First-principles data

When Co2MnMo (space group P4/mmm, No. 123) is calculated with DFT-r2SCAN, the energy above hull is 116 meV/atom, the cohesive energy is 4.58 eV/atom, the states at Fermi level is 0.69 per eV per atom, the unenhanced Sommerfeld coefficient is 6.48 mJ/(mol K²) and the density is 8.74 g/cm³.
We ran DFT-r2SCAN on Ga4RhMg3 (space group C2/m, No. 12) and found that its energy above hull is 103 meV/atom, its cohesive energy is 3.01 eV/atom, its states at Fermi level is 0.29 per eV per atom, its unenhanced Sommerfeld coefficient is 5.44 mJ/(mol K²) and its density is 5.22 g/cm³.
When Cu5IrZr6 (space group Cmmm, No. 65) is calculated with DFT-r2SCAN, the energy above hull is 54 meV/atom, the cohesive energy is 5.33 eV/atom, the states at Fermi level is 0.85 per eV per atom, the unenhanced Sommerfeld coefficient is 24.0 mJ/(mol K²), the density is 8.42 g/cm³ and the formation energy with spin-orbit coupling is -0.270 eV/atom.
We ran DFT-r2SCAN on Rh3SnH (space group Pm-3m) and found that its energy above hull is 0.0 meV/atom, its cohesive energy is 4.69 eV/atom, its states at Fermi level is 0.51 per eV per atom, its unenhanced Sommerfeld coefficient is 6.00 mJ/(mol K²), its density is 11.39 g/cm³ and its formation energy with spin-orbit coupling is -0.300 eV/atom.
We ran DFT-r2SCAN on Pt2RhSc (space group P4/mmm, No. 123) and found that its energy above hull is 0.0 meV/atom, its cohesive energy is 6.19 eV/atom, its states at Fermi level is 0.77 per eV per atom, its unenhanced Sommerfeld coefficient is 7.28 mJ/(mol K²), its density is 14.51 g/cm³ and its formation energy with spin-orbit coupling is -0.966 eV/atom.
We ran r²SCAN+rVV10 on Sn3SbTe2 (space group Immm, No. 71) and found that its energy above hull is 23 meV/atom, its cohesive energy is 3.20 eV/atom, its states at Fermi level is 0.42 per eV per atom, its unenhanced Sommerfeld coefficient is 5.88 mJ/(mol K²), its density is 6.70 g/cm³ and its formation energy with spin-orbit coupling is -0.163 eV/atom.
When Zn6CuMn2 (space group P6/mmm, No. 191) is calculated with DFT-r2SCAN, the energy above hull is 41 meV/atom, the cohesive energy is 2.20 eV/atom, the states at Fermi level is 0.32 per eV per atom, the unenhanced Sommerfeld coefficient is 6.75 mJ/(mol K²) and the density is 7.52 g/cm³.
We ran DFT-r2SCAN on V6C3N (space group R3, No. 146) and found that its energy above hull is 62 meV/atom, its cohesive energy is 6.28 eV/atom, its states at Fermi level is 0.70 per eV per atom, its unenhanced Sommerfeld coefficient is 16.6 mJ/(mol K²) and its density is 5.88 g/cm³.
We ran r²SCAN+rVV10 on Ce4PSe3 (space group Cmmm, No. 65) and found that its energy above hull is 0.0 meV/atom, its cohesive energy is 5.71 eV/atom, its states at Fermi level is 0.64 per eV per atom, its unenhanced Sommerfeld coefficient is 12.08 mJ/(mol K²) and its density is 6.40 g/cm³.
We ran DFT-r2SCAN on Ru2BaLiO8 (space group C2/m, No. 12) and found that its energy above hull is 83 meV/atom, its cohesive energy is 4.70 eV/atom, its states at Fermi level is 0.32 per eV per atom, its unenhanced Sommerfeld coefficient is 9.1 mJ/(mol K²) and its density is 4.22 g/cm³.
Experimentally, PtO (P42/mmc) has a density of 14.1 g/cm³ and a formation enthalpy of -71.2 kJ/mol, or -0.369 eV/atom (298 K). We ran DFT-r2SCAN on platinum(II) oxide (PtO) (space group P4_2/mmc, No. 131) and found that its energy above hull is 106 meV/atom, its cohesive energy is 4.66 eV/atom, its states at Fermi level is 0.12 per eV per atom, its unenhanced Sommerfeld coefficient is 0.58 mJ/(mol K²), its density is 13.61 g/cm³ and its formation energy with spin-orbit coupling is -0.389 eV/atom.
When Al12Pt6Ca (space group R-3m, No. 166) is calculated with DFT-r2SCAN, the energy above hull is 102 meV/atom, the cohesive energy is 5.05 eV/atom, the states at Fermi level is 0.15 per eV per atom, the unenhanced Sommerfeld coefficient is 6.8 mJ/(mol K²), the density is 7.89 g/cm³ and the formation energy with spin-orbit coupling is -0.863 eV/atom.
We ran DFT-r2SCAN on Au4LaCa2Sr (space group R-3m, No. 166) and found that its energy above hull is 38 meV/atom, its cohesive energy is 3.77 eV/atom, its states at Fermi level is 0.57 per eV per atom, its unenhanced Sommerfeld coefficient is 10.72 mJ/(mol K²), its density is 8.93 g/cm³ and its formation energy with spin-orbit coupling is -0.829 eV/atom.
When SnGeAs2 (space group Ima2, No. 46) is calculated with DFT-r2SCAN, the energy above hull is 102 meV/atom, the cohesive energy is 3.19 eV/atom, the states at Fermi level is 0.30 per eV per atom, the unenhanced Sommerfeld coefficient is 2.84 mJ/(mol K²), the density is 6.22 g/cm³ and the formation energy with spin-orbit coupling is 0.035 eV/atom.
When La6TeBr8 (space group R-3) is calculated with r²SCAN+rVV10, the energy above hull is 69 meV/atom, the cohesive energy is 4.50 eV/atom, the states at Fermi level is 0.50 per eV per atom, the unenhanced Sommerfeld coefficient is 17.5 mJ/(mol K²), the density is 5.47 g/cm³ and the formation energy with spin-orbit coupling is -1.848 eV/atom.
We ran r²SCAN+rVV10 on TiBeCsTe3 (space group P2_1/m, No. 11) and found that its energy above hull is 29 meV/atom, its cohesive energy is 3.71 eV/atom, its states at Fermi level is 0.09 per eV per atom, its unenhanced Sommerfeld coefficient is 1.32 mJ/(mol K²), its density is 4.99 g/cm³ and its formation energy with spin-orbit coupling is -0.850 eV/atom.
When V5NbSb2 (space group P-4m2, No. 115) is calculated with DFT-r2SCAN, the energy above hull is 35 meV/atom, the cohesive energy is 4.62 eV/atom, the states at Fermi level is 0.40 per eV per atom, the unenhanced Sommerfeld coefficient is 7.60 mJ/(mol K²), the density is 7.95 g/cm³ and the formation energy with spin-orbit coupling is -0.256 eV/atom.
We ran DFT-r2SCAN on Al2Zn7Sr3 (space group R-3m, No. 166) and found that its energy above hull is 83 meV/atom, its cohesive energy is 2.11 eV/atom, its states at Fermi level is 0.39 per eV per atom, its unenhanced Sommerfeld coefficient is 11.0 mJ/(mol K²) and its density is 5.23 g/cm³.
When Y8BTe4Se3 (space group R-3m, No. 166) is calculated with r²SCAN+rVV10, the energy above hull is 5 meV/atom, the cohesive energy is 5.37 eV/atom, the states at Fermi level is 0.34 per eV per atom, the unenhanced Sommerfeld coefficient is 12.6 mJ/(mol K²), the density is 5.90 g/cm³ and the formation energy with spin-orbit coupling is -1.669 eV/atom.
When IrNiYb (space group Imma, No. 74) is calculated with DFT-r2SCAN, the energy above hull is 0.0 meV/atom, the cohesive energy is 5.19 eV/atom, the states at Fermi level is 1.81 per eV per atom, the unenhanced Sommerfeld coefficient is 12.81 mJ/(mol K²), the density is 14.61 g/cm³ and the formation energy with spin-orbit coupling is -0.625 eV/atom.
We ran DFT-r2SCAN on Ti12In3Ge (space group Pmmm) and found that its energy above hull is 32 meV/atom, its cohesive energy is 4.45 eV/atom, its states at Fermi level is 0.92 per eV per atom, its unenhanced Sommerfeld coefficient is 34.9 mJ/(mol K²) and its density is 5.84 g/cm³.
When Mg4Ag3Au2 (space group C2/m) is calculated with DFT-r2SCAN, the energy above hull is 29 meV/atom, the cohesive energy is 2.83 eV/atom, the states at Fermi level is 0.27 per eV per atom, the unenhanced Sommerfeld coefficient is 5.76 mJ/(mol K²), the density is 8.48 g/cm³ and the formation energy with spin-orbit coupling is -0.363 eV/atom.
We ran DFT-r2SCAN on NiPtGa6 (space group C2/m) and found that its energy above hull is 82 meV/atom, its cohesive energy is 3.72 eV/atom, its states at Fermi level is 0.35 per eV per atom, its unenhanced Sommerfeld coefficient is 6.64 mJ/(mol K²), its density is 8.20 g/cm³ and its formation energy with spin-orbit coupling is -0.293 eV/atom.
When TaVW6 (space group P4/mmm) is calculated with DFT-r2SCAN, the energy above hull is 14 meV/atom, the cohesive energy is 7.64 eV/atom, the states at Fermi level is 0.37 per eV per atom, the unenhanced Sommerfeld coefficient is 7.04 mJ/(mol K²), the density is 17.56 g/cm³ and the formation energy with spin-orbit coupling is -0.076 eV/atom.